DFT results

DFT-LDA run on ordered Ga0.4Al0.6As (space group Cm, monoclinic), at 4 GPa finished: volume per atom = 21 Å^3/atom
r2SCAN meta-GGA run on intermetallic Y3TiFe8 (space group R3m, rhombohedral) finished: average net Bader charge per Y atom = 1.42 e, average net Bader charge per Ti atom = 1.06 e, average net Bader charge per Fe atom = -0.66 e
r2SCAN+U run on SrMnF4 (space group Cmc21) finished: E(VB) − E(VB−1) in the spin channel of the valence-band maximum = 0.00 eV
r2SCAN meta-GGA run on Hf2ZnAl3 (space group R-3m) finished: stiffness coefficient c11 = 268 GPa, stiffness coefficient c12 = 54.9 GPa, stiffness coefficient c13 = 58.7 GPa, stiffness coefficient c33 = 273 GPa, stiffness coefficient c44 = 108 GPa, stiffness coefficient c14 = -8.0 GPa